Calculated properties

According to HSE06+SOC, electrons in YPS in Pnma has a thermopower at 900 K for a doping level of 1e+18 cm⁻³ of -481 uV/K, a thermopower at 900 K for a doping level of 1e+19 cm⁻³ of -392 uV/K, a thermopower at 900 K for a doping level of 1e+20 cm⁻³ of -201 uV/K and a thermopower at 900 K for a doping level of 1e+21 cm⁻³ of -61 uV/K.

At the r²SCAN+SOC level, holes in Sr5SeS4 in C2/m shows a thermopower at 900 K for a doping level of 1e+18 cm⁻³ of 699 uV/K, a thermopower at 900 K for a doping level of 1e+19 cm⁻³ of 501 uV/K, a thermopower at 900 K for a doping level of 1e+20 cm⁻³ of 308 uV/K and a thermopower at 900 K for a doping level of 1e+21 cm⁻³ of 140 uV/K.

At the r²SCAN+SOC level, electrons in ZnGaAlSe4 in I-4 shows a thermopower at 900 K for a doping level of 1e+18 cm⁻³ of -470 uV/K, a thermopower at 900 K for a doping level of 1e+19 cm⁻³ of -282 uV/K and a thermopower at 900 K for a doping level of 1e+20 cm⁻³ of -150 uV/K.

According to HSE06+SOC, holes in Ba3SrSi2 in Pmc21 has a thermopower at 900 K for a doping level of 1e+19 cm⁻³ of 345 uV/K, a thermopower at 900 K for a doping level of 1e+20 cm⁻³ of 308 uV/K and a thermopower at 900 K for a doping level of 1e+21 cm⁻³ of 151 uV/K.

At the HSE06+SOC level, free carriers (electrons) in Bi2Se2S in Immm shows a thermopower at 900 K for a doping level of 1e+18 cm⁻³ of -64 uV/K, a thermopower at 900 K for a doping level of 1e+19 cm⁻³ of -110 uV/K and a thermopower at 900 K for a doping level of 1e+20 cm⁻³ of -166 uV/K.

At the HSE06 level, holes in Tm2NiAs2 in P63/mmc shows a thermopower at 900 K for a doping level of 1e+18 cm⁻³ of -27 uV/K, a thermopower at 900 K for a doping level of 1e+19 cm⁻³ of -27 uV/K, a thermopower at 900 K for a doping level of 1e+20 cm⁻³ of -24 uV/K and a thermopower at 900 K for a doping level of 1e+21 cm⁻³ of 2 uV/K.

At the r²SCAN+SOC level, free carriers (electrons) in TiGeTe4 in Cmc21 (remark: The undoped crystal's own electrons and holes change the coefficient by 10 μV/K or more up to 10¹⁸ per cm³ at 300 K, up to 10¹⁹ at 600 K and up to 10²⁰ at 900 K, and the second set's often at heavier doping and lower temperature too. Those values, of which some even have their sign reversed, hang on the gap, and on giving electrons and holes the same relaxation time. r2SCAN usually makes a gap too narrow) shows a thermopower at 900 K for a doping level of 1e+18 cm⁻³ of 47 uV/K, a thermopower at 900 K for a doping level of 1e+19 cm⁻³ of 13 uV/K, a thermopower at 900 K for a doping level of 1e+20 cm⁻³ of -181 uV/K and a thermopower at 900 K for a doping level of 1e+21 cm⁻³ of -106 uV/K.

At the HSE06+SOC level, free carriers (electrons) in Zr3Pd4Bi2Sb2 in I-42m shows a thermopower at 900 K for a doping level of 1e+18 cm⁻³ of -292 uV/K, a thermopower at 900 K for a doping level of 1e+19 cm⁻³ of -475 uV/K, a thermopower at 900 K for a doping level of 1e+20 cm⁻³ of -301 uV/K and a thermopower at 900 K for a doping level of 1e+21 cm⁻³ of -132 uV/K.

At the r²SCAN+SOC level, free carriers (electrons) in SrLaAgSeS2 in Cmcm shows a thermopower at 900 K for a doping level of 1e+18 cm⁻³ of -657 uV/K, a thermopower at 900 K for a doping level of 1e+19 cm⁻³ of -459 uV/K, a thermopower at 900 K for a doping level of 1e+20 cm⁻³ of -264 uV/K and a thermopower at 900 K for a doping level of 1e+21 cm⁻³ of -91 uV/K.

At the HSE06+SOC level, free carriers (electrons) in AgMgF3 in R-3c shows a thermopower at 900 K for a doping level of 1e+18 cm⁻³ of -545 uV/K, a thermopower at 900 K for a doping level of 1e+19 cm⁻³ of -348 uV/K and a thermopower at 900 K for a doping level of 1e+20 cm⁻³ of -165 uV/K.

At the r²SCAN+SOC level, holes in rhombohedral BiAlO3 in R3c shows a thermopower at 900 K for a doping level of 1e+18 cm⁻³ of 873 uV/K, a thermopower at 900 K for a doping level of 1e+19 cm⁻³ of 675 uV/K, a thermopower at 900 K for a doping level of 1e+20 cm⁻³ of 477 uV/K and a thermopower at 900 K for a doping level of 1e+21 cm⁻³ of 279 uV/K.

According to r²SCAN+SOC, holes in chalcopyrite BeSnP2 has a thermopower at 900 K for a doping level of 1e+18 cm⁻³ of 653 uV/K, a thermopower at 900 K for a doping level of 1e+19 cm⁻³ of 461 uV/K, a thermopower at 900 K for a doping level of 1e+20 cm⁻³ of 271 uV/K and a thermopower at 900 K for a doping level of 1e+21 cm⁻³ of 111 uV/K.

At the r²SCAN+SOC level, holes in BaMg2Se3 in Immm shows a thermopower at 900 K for a doping level of 1e+18 cm⁻³ of 623 uV/K, a thermopower at 900 K for a doping level of 1e+19 cm⁻³ of 427 uV/K, a thermopower at 900 K for a doping level of 1e+20 cm⁻³ of 252 uV/K and a thermopower at 900 K for a doping level of 1e+21 cm⁻³ of 160 uV/K.

At the HSE06+SOC level, electrons in K3SbS4 in Cmc21 shows a thermopower at 900 K for a doping level of 1e+18 cm⁻³ of -679 uV/K, a thermopower at 900 K for a doping level of 1e+19 cm⁻³ of -481 uV/K, a thermopower at 900 K for a doping level of 1e+20 cm⁻³ of -286 uV/K and a thermopower at 900 K for a doping level of 1e+21 cm⁻³ of -102 uV/K.

At the r²SCAN+SOC level, holes in brookite (titanium dioxide) shows a thermopower at 900 K for a doping level of 1e+18 cm⁻³ of 808 uV/K, a thermopower at 900 K for a doping level of 1e+19 cm⁻³ of 610 uV/K, a thermopower at 900 K for a doping level of 1e+20 cm⁻³ of 414 uV/K and a thermopower at 900 K for a doping level of 1e+21 cm⁻³ of 230 uV/K.

According to HSE06+SOC, free carriers (electrons) in Sr2AgCuSe2F2 in P-4m2 has a thermopower at 900 K for a doping level of 1e+18 cm⁻³ of -482 uV/K, a thermopower at 900 K for a doping level of 1e+19 cm⁻³ of -288 uV/K and a thermopower at 900 K for a doping level of 1e+20 cm⁻³ of -119 uV/K.

At the HSE06+SOC level, electrons in SrGa2B2O7 in Cmcm shows a thermopower at 900 K for a doping level of 1e+18 cm⁻³ of -528 uV/K, a thermopower at 900 K for a doping level of 1e+19 cm⁻³ of -331 uV/K and a thermopower at 900 K for a doping level of 1e+20 cm⁻³ of -150 uV/K.

At the HSE06+SOC level, free carriers (electrons) in LiSr3SbO6 in R-3c shows a thermopower at 900 K for a doping level of 1e+18 cm⁻³ of -523 uV/K, a thermopower at 900 K for a doping level of 1e+19 cm⁻³ of -326 uV/K and a thermopower at 900 K for a doping level of 1e+20 cm⁻³ of -147 uV/K.

According to HSE06+SOC, holes in MoCoB in Pnma has a thermopower at 900 K for a doping level of 1e+18 cm⁻³ of 8 uV/K, a thermopower at 900 K for a doping level of 1e+19 cm⁻³ of 8 uV/K, a thermopower at 900 K for a doping level of 1e+20 cm⁻³ of 9 uV/K and a thermopower at 900 K for a doping level of 1e+21 cm⁻³ of 20 uV/K.

According to r²SCAN+SOC, electrons in Cs4KLiGa2F12 in R-3m has a thermopower at 900 K for a doping level of 1e+18 cm⁻³ of -545 uV/K, a thermopower at 900 K for a doping level of 1e+19 cm⁻³ of -348 uV/K and a thermopower at 900 K for a doping level of 1e+20 cm⁻³ of -164 uV/K.

According to HSE06+SOC, free carriers (electrons) in WMoTe4 in Cmm2 has a thermopower at 900 K for a doping level of 1e+18 cm⁻³ of -660 uV/K, a thermopower at 900 K for a doping level of 1e+19 cm⁻³ of -525 uV/K, a thermopower at 900 K for a doping level of 1e+20 cm⁻³ of -331 uV/K and a thermopower at 900 K for a doping level of 1e+21 cm⁻³ of -156 uV/K.

At the r²SCAN+SOC level, holes in sodium diselenide in P63/mmc (remark: The undoped crystal's own electrons and holes change the coefficient by 10 μV/K or more up to 10¹⁸ per cm³ at 600 K and up to 10¹⁹ at 900 K, and the second set's often at heavier doping and lower temperature too. Those values, of which some even have their sign reversed, hang on the gap, and on giving electrons and holes the same relaxation time. r2SCAN usually makes a gap too narrow. HSE06 gives these bands a gap of 1.27 eV) shows a thermopower at 900 K for a doping level of 1e+19 cm⁻³ of 516 uV/K, a thermopower at 900 K for a doping level of 1e+20 cm⁻³ of 365 uV/K and a thermopower at 900 K for a doping level of 1e+21 cm⁻³ of 187 uV/K.

At the r²SCAN+SOC level, free carriers (electrons) in MgCd2Te3 in Cc shows a thermopower at 900 K for a doping level of 1e+18 cm⁻³ of -392 uV/K, a thermopower at 900 K for a doping level of 1e+19 cm⁻³ of -204 uV/K and a thermopower at 900 K for a doping level of 1e+20 cm⁻³ of -76 uV/K.

According to r²SCAN+SOC, electrons in BaCaMgP2 in Cmc21 has a thermopower at 900 K for a doping level of 1e+18 cm⁻³ of -561 uV/K, a thermopower at 900 K for a doping level of 1e+19 cm⁻³ of -371 uV/K, a thermopower at 900 K for a doping level of 1e+20 cm⁻³ of -194 uV/K and a thermopower at 900 K for a doping level of 1e+21 cm⁻³ of -92 uV/K.

According to r²SCAN+SOC, free carriers (electrons) in Sr2PdTiO6 in I4/m (remark: The undoped crystal's own electrons and holes change the coefficient by 10 μV/K or more up to 10¹⁸ per cm³ at 900 K, and the second set's often at heavier doping and lower temperature too. Those values hang on the gap, and on giving electrons and holes the same relaxation time. r2SCAN usually makes a gap too narrow. HSE06 gives these bands a gap of 2.27 eV) has a thermopower at 900 K for a doping level of 1e+18 cm⁻³ of -556 uV/K, a thermopower at 900 K for a doping level of 1e+19 cm⁻³ of -501 uV/K, a thermopower at 900 K for a doping level of 1e+20 cm⁻³ of -310 uV/K and a thermopower at 900 K for a doping level of 1e+21 cm⁻³ of -128 uV/K.

According to r²SCAN+SOC, holes in AgCuGa2O4 in P-6m2 (remark: The undoped crystal's own electrons and holes change the coefficient by 10 μV/K or more up to 10¹⁹ per cm³ at 600 K and up to 10²⁰ at 900 K, and the second set's often at heavier doping and lower temperature too. Those values, of which some even have their sign reversed, hang on the gap, and on giving electrons and holes the same relaxation time. r2SCAN usually makes a gap too narrow. HSE06 gives these bands a gap of 1.64 eV) has a thermopower at 900 K for a doping level of 1e+18 cm⁻³ of -181 uV/K, a thermopower at 900 K for a doping level of 1e+19 cm⁻³ of 14 uV/K, a thermopower at 900 K for a doping level of 1e+20 cm⁻³ of 415 uV/K and a thermopower at 900 K for a doping level of 1e+21 cm⁻³ of 238 uV/K.

At the HSE06+SOC level, holes in WMoSe3S in P-6m2 shows a thermopower at 900 K for a doping level of 1e+18 cm⁻³ of 334 uV/K, a thermopower at 900 K for a doping level of 1e+19 cm⁻³ of 369 uV/K, a thermopower at 900 K for a doping level of 1e+20 cm⁻³ of 200 uV/K and a thermopower at 900 K for a doping level of 1e+21 cm⁻³ of 97 uV/K.

At the HSE06+SOC level, free carriers (electrons) in BaAu2GeSe2S2 in C2 shows a thermopower at 900 K for a doping level of 1e+18 cm⁻³ of -583 uV/K, a thermopower at 900 K for a doping level of 1e+19 cm⁻³ of -386 uV/K, a thermopower at 900 K for a doping level of 1e+20 cm⁻³ of -200 uV/K and a thermopower at 900 K for a doping level of 1e+21 cm⁻³ of -78 uV/K.

According to HSE06+SOC, free carriers (electrons) in α-(UO2)2(C2O4)(OH)2·2H2O (remark: The electrons are so heavy that they may hop rather than move in bands, which the calculation assumes) has a thermopower at 900 K for a doping level of 1e+18 cm⁻³ of -865 uV/K, a thermopower at 900 K for a doping level of 1e+19 cm⁻³ of -666 uV/K, a thermopower at 900 K for a doping level of 1e+20 cm⁻³ of -468 uV/K and a thermopower at 900 K for a doping level of 1e+21 cm⁻³ of -267 uV/K.

According to HSE06+SOC, free carriers (electrons) in rock-salt cesium bromide has a thermopower at 900 K for a doping level of 1e+18 cm⁻³ of -514 uV/K, a thermopower at 900 K for a doping level of 1e+19 cm⁻³ of -318 uV/K and a thermopower at 900 K for a doping level of 1e+20 cm⁻³ of -142 uV/K.

At the r²SCAN+SOC level, holes in aluminum sulfide in R-3c shows a thermopower at 900 K for a doping level of 1e+18 cm⁻³ of 767 uV/K, a thermopower at 900 K for a doping level of 1e+19 cm⁻³ of 568 uV/K, a thermopower at 900 K for a doping level of 1e+20 cm⁻³ of 372 uV/K and a thermopower at 900 K for a doping level of 1e+21 cm⁻³ of 187 uV/K.

At the HSE06+SOC level, free carriers (electrons) in Al3O3(PO4) in R3m shows a thermopower at 900 K for a doping level of 1e+18 cm⁻³ of -528 uV/K, a thermopower at 900 K for a doping level of 1e+19 cm⁻³ of -332 uV/K and a thermopower at 900 K for a doping level of 1e+20 cm⁻³ of -151 uV/K.